[r2SCAN+rVV10] TiAl(101)/HfO2(110) (polar orthorhombic hafnia structure) interface (remark: this method failed a lab check: a work of adhesion's change between two substrates): interface separation energy = 1.93 J m⁻², work of adhesion (lesser of the work of separation and twice the metal surface energy) = 1.93 J m⁻², wetting angle = 93 degrees
[r2SCAN+rVV10] tetragonal Si3Ge(210) [diamond structure (310)]/orthorhombic BiInO3(100) stack: work of separation per unit area = 1.68 J m⁻², minimum distance across the interface d_min = 1.64 angstrom, interfacial dipole = 0.60 eV
[r2SCAN+rVV10] Au(001)/AlN(11−20) (wurtzite type) interface (remark: this method failed its lab check): interface separation energy = 1.45 J m⁻², work of adhesion (lesser of the work of separation and twice the metal surface energy) = 1.45 J m⁻², wetting angle = 88 degrees
[r2SCAN+rVV10] hexagonal MoSe2(0001)/tetragonal LaCuOSe(100) stack: work of separation per unit area = 0.45 J m⁻², minimum distance across the interface d_min = 3.24 angstrom, interfacial dipole = 0.44 eV
[r2SCAN+rVV10] cubic Co2MnSi(111)/cubic CaF2(111) stack (remark: this method failed a lab check: work of separation): work of separation per unit area = 1.10 J m⁻²
[r2SCAN+rVV10] Fm-3m Pt(111) on Pnma GdAlO3(110) (remark: this method failed a lab check: work of separation): work of separation per unit area = 1.44 J m⁻²
[r2SCAN+rVV10] cubic RuAl(110)/hexagonal WC(10-10) stack: work of separation per unit area = 5.23 J m⁻², minimum distance across the interface d_min = 1.93 angstrom, ΔΦ (film relative to the substrate) = -0.691 eV
[r2SCAN+rVV10] cubic InAs(110)/hexagonal WSe2(0001) stack, coincidence cell 2: work of separation per unit area = 0.247 J m⁻², minimum distance across the interface d_min = 3.31 angstrom, interfacial dipole = 0.0655 eV
[r2SCAN+rVV10] F-43m ZnTe(110) on R-3 ZnTiO3(10-14): work of separation per unit area = 0.51 J m⁻², minimum distance across the interface d_min = 1.99 angstrom, interfacial dipole = -0.05 eV
[r2SCAN+rVV10] defect chalcopyrite ZnIn2Te4(100)/SnSe(010) [Cmcm] stack: work of separation per unit area = 0.211 J m⁻², minimum distance across the interface d_min = 3.60 angstrom, interfacial dipole = -0.0658 eV
[r2SCAN+rVV10] Cr(110)/V2C(111) (ζ-Fe2N type) interface: interface separation energy = 3.39 J m⁻², work of adhesion (lesser of the work of separation and twice the metal surface energy) = 3.39 J m⁻², wetting angle = 85 degrees, interface distance d_int = 1.02 angstrom
[r2SCAN+rVV10] rhombohedral Sb(01-15)/tetragonal Mn2Au(110) stack: work of separation per unit area = 1.17 J m⁻², minimum distance across the interface d_min = 2.64 angstrom, ΔΦ (film relative to the substrate) = -0.494 eV
[r2SCAN+rVV10] orthorhombic SiS2(010)/tetragonal SrO2(001) stack: work of separation per unit area = 0.243 J m⁻², minimum distance across the interface d_min = 2.90 angstrom, interfacial dipole = -0.0822 eV
[r2SCAN+rVV10] cubic LaSe(100)/rhombohedral SnSb2Te4(0001) stack (remark: this method failed a lab check: work of separation): work of separation per unit area = 0.77 J m⁻²
[r2SCAN+rVV10] body-centered tetragonal In(101)/trigonal V6C5(0001) stack: work of separation per unit area = 2.17 J m⁻², minimum distance across the interface d_min = 2.30 angstrom, ΔΦ (film relative to the substrate) = -1.48 eV
[r2SCAN+rVV10] hexagonal AlN(10-10)/4H SiC(10-10) stack, coincidence cell 2: work of separation per unit area = 2.67 J m⁻², minimum distance across the interface d_min = 1.77 angstrom, interfacial dipole = -0.299 eV